Calculated properties

Compound	Symmetry	Case	Theory	Remark	Result
CuAlTeSe	Cc	Cu-on-Al antisite defect	HSE06	-	(-/0) defect level above the top of the valence band 0.32 eV; (-/0) defect level below the bottom of the conduction band 1.84 eV; (2-/-) defect level above the top of the valence band 0.94 eV; (2-/-) defect level below the bottom of the conduction band 1.22 eV
Y2GaSi2	P4/mbm	Sn-on-Ga substitution, 1 in 6	LDA	-	average DOS within approximately ±0.4 eV of the Fermi level 0.388 states/eV per atom
Nb2C	P-3m1	Na substituting for Nb, 1 in 18	PBEsol	-	substitution energy E_sub 4.1 eV
Sr6Pt2Au	P-31m	-	PBEsol	-	volume per atom 37 A^3/atom
Sc2S3	C2/m	holes	HSE06 + SOC	-	absolute Seebeck coefficient S(T = 600 K) at doping level N = 1e+18 cm⁻³ 608 μV/K; absolute Seebeck coefficient S(T = 600 K) at doping level N = 1e+19 cm⁻³ 411 μV/K; absolute Seebeck coefficient S(T = 600 K) at doping level N = 1e+20 cm⁻³ 227 μV/K; absolute Seebeck coefficient S(T = 600 K) at doping level N = 1e+21 cm⁻³ 92 μV/K
AcAgOSe	P4/nmm	-	PBEsol	-	minimum optical phonon frequency ω_min at the Γ point (imaginary modes negative) 46.68 1/cm
Th2CH2	P-3m1	-	r2SCAN	-	⟨q_Bader⟩(Th) 1.85 e; ⟨q_Bader⟩(C) -2.16 e; ⟨q_Bader⟩(H) -0.77 e
Sc4FePd3	P4/mmm	-	r2SCAN	-	unscreened Drude plasma frequency ħω_p 5.45 eV; lowest unscreened intraband plasma energy over electric-field directions 4.54 eV; lowest plasmon excitation energy 11.10 eV; Q_LSP (−ε′/ε″) at 633 nm 0.58; opaque-surface solar absorptance α_sol 39 %; T_vis of a 10 nm film 45 %
Pd(SeO3)2	P21/c	-	r2SCAN	-	CBM effective mass 1.60 mₑ
Ba2MnF6	P-3m1	-	r²SCAN+U	-	θCW -2.5 K
ZrGeTe3Se	Cmc21	valence-band holes	r²SCAN + SOC	The undoped crystal's own electrons and holes change the coefficient by 10 μV/K or more up to 10¹⁸ per cm³ at 600 K and up to 10¹⁹ at 900 K, and the second set's often at heavier doping and lower temperature too. Those values hang on the gap, and on giving electrons and holes the same relaxation time. r2SCAN usually makes a gap too narrow. HSE06 gives these bands a gap of 0.84 eV	largest ratio of power factor to scattering time at 300 K with a thermopower of at least 100 μV/K in magnitude 2.8 ×10¹⁰ W/(m K² s)
Li2Zn3GeP4	I-42m	-	r2SCAN	-	D_calc 3.89 g/cm³; energy relative to competing phases 44 meV per atom; cohesive energy (E_coh) 2.97 eV per atom
BaW2O6(TeO3)	Pnma	-	HSE06	-	calculated lowest direct bandgap 4.29 eV; calculated band gap with SOC 4.15 eV; calculated smallest same-k valence-to-conduction gap with SOC 4.21 eV
SrGaTaO5	C2/c	Pm-on-Sr substitution	r²SCAN with HSE06 band edges	further charges may be stable	unpaired electron count excluding 4f shells at charge +1 0.00; unpaired electron count excluding 4f shells at charge 0 1
CdSn4S5	I4	-	LDA	doubtful: the gap is so narrow that the bands may be crossed or inverted	calculated Eg 0.1 eV
RbPbBiO3	P21/m	-	r2SCAN	-	NN Bi–O separation 2.08 Å; NN Pb–O separation 2.25 Å; NN Rb–O separation 2.87 Å
LaYTe3	Cmcm	at 300 K	r²SCAN+rVV10	-	frequency at which the normalised accumulated lattice thermal conductivity reaches 50% 47 1/cm; frequency at which the normalised accumulated lattice thermal conductivity reaches 90% 133 1/cm
Hf2ZnIn	P4/mmm	-	r2SCAN	-	spectral width of the hyperbolic regime 0.00 eV; absorptive part ε2 of the interband dielectric function averaged from 800 to 2500 nm 31
Y4In2O	I4/mmm	-	r2SCAN	-	volume per atom 25 A^3/atom
MgSiO3	Pbca	interstitial H, in the growth that favours it most	r²SCAN with HSE06 band edges	-	formation energy in the +1 charge state with the Fermi level at the valence band maximum -1.99 eV; formation energy in the -1 charge state with the Fermi level at the valence band maximum 7.10 eV
Zr2Rh6B	Fm-3m	-	r2SCAN	-	fully quasi-harmonic mean linear thermal expansivity at T = 300 K computed with r2SCAN 7.9 ppm/K; fraction of the positive contribution to thermal expansion canceled by modes with negative Grüneisen parameters at 300 K (r2SCAN) 0.00 %; absolute difference between the r2SCAN mean linear thermal expansion coefficient from 300 to 1000 K and 8 × 10⁻⁶/K 0.2 ppm/K
MnIn12	Im-3	-	r2SCAN	-	g(EF) 0.39 per eV per atom
BAl3Sb2As2	Cmm2	-	HSE06	-	calculated direct band gap 0.808 eV
film of V3B4(001) [Immm] on SrTe(100) [Fm-3m]	-	-	r²SCAN+rVV10	this method failed a lab check: work of separation	interfacial work of separation 1.22 J/m2